DFT results

We ran r²SCAN on the Cl_O–v_Zr complex in monoclinic ZrO2 (P21/c) (remark: Cl_O–v_Zr can rearrange into a lower defect; v_Zr can rearrange into a lower defect) and found that its binding energy of the complex (positive means attraction) for Cl_O¹⁺ + v_Zr⁴⁻ ⇌ (Cl_O-v_Zr)³⁻ is 3.15 eV. When the N_O–Zn_i complex in zincite (ZnO) is calculated with r²SCAN, the binding energy of the complex (positive means attraction) for N_O⁰ + Zn_i²⁺ ⇌ (N_O-Zn_i)²⁺ is 0.44 eV and the binding energy of the complex (positive means attraction) for N_O¹⁻ + Zn_i²⁺ ⇌ (N_O-Zn_i)¹⁺ is 1.50 eV. When the H_i–O_i complex in Ge-I is calculated with HSE06, the binding energy of the complex (positive means attraction) for H_i¹⁺ + O_i⁰ ⇌ (H_i-O_i)¹⁺ is 1.04 eV. We ran HSE06 on the Al_Si–O_N complex in beta-Si3N4 (P63/m) (remark: the host may rearrange around Al_Si–O_N(-2); the host may rearrange around O_N(-3); some electrons of O_N(-3) may be the host's own) and found that its binding energy of the complex (positive means attraction) for EF at the CBM is -1.42 eV.